Computed values

A (010)-oriented surface of Nb4V2Si5 in Ibam, #72 (terminated by a half-occupied layer of Si, with NbSi beneath) was studied in DFT (r2SCAN), where its vertical relaxation of surface silicon (negative towards the centre of the slab) equals -0.22 Å.